Calculated properties

aluminum hafnium selenide Al₂HfSe₅ in C2/m
functional: r²SCAN+rVV10
cell volume: 838.4 Å³
number of atoms in the cell: 32